1. β-Ga2O3, sulfur dopant on an oxygen site next to a hafnium dopant on a gallium site (SO–HfGa): HSE06 association energy for E_F = E_v + E_g/2 (positive if bound) -0.56 eV, association energy for n-type limit, E_F = E_c (positive if bound) -0.56 eV, association energy for neutral defects (positive if bound) -0.56 eV
2. Ga2Ni6Gd3 in #229: r²SCAN magnetic moment per atom 2.03 μ_B/atom
3. ZrRu2 contact on In2AsP(110): r2SCAN with HSE06 band edges (remark: this method failed its lab check) barrier height Φ_Bn -0.04 eV, barrier height Φ_Bp 0.79 eV
4. GaZnPdMn in #216: r²SCAN Mn 3d projected DOS at the Fermi level (states/eV per Mn atom) 0.46, Pd 4d projected DOS at the Fermi level (states/eV per Pd atom) 0.25, Zn 3d projected DOS at the Fermi level (states/eV per Zn atom) 0.007, Ga 4s projected DOS at the Fermi level (states/eV per Ga atom) 0.071, Ga 4p projected DOS at the Fermi level (states/eV per Ga atom) 0.31